Simulation summary

Calculations on tetragonal Cu<sub>2</sub>InGaS<sub>4</sub> [I-42m, No. 121] with Boltzmann equation in r2SCAN yield an off-diagonal fraction κ<sub>OD</sub>/κ<sub>L</sub> at 300 K (BTE, r2SCAN) of 1.52 %, a highest-to-lowest directional ratio of lattice thermal conductivity κ<sub>l</sub> at 300 K obtained by solving the BTE with r2SCAN force constants of 1.23, a lowest principal lattice thermal conductivity at 300 K from the phonon Boltzmann equation with r2SCAN force constants of 7.17 W m-1 K-1, an average frequency-normalised phonon linewidth at 300 K (Boltzmann transport, r2SCAN) of 2.20 % and a BTE-calculated mean phonon thermal conductivity κ<sub>ph</sub> at 300 K using the r²SCAN functional of 8.26 W m-1 K-1. Calculations on NiRuAl2 [P4/mmm] with r²SCAN yield a g(E<sub>F</sub>) of 0.33 per eV per atom.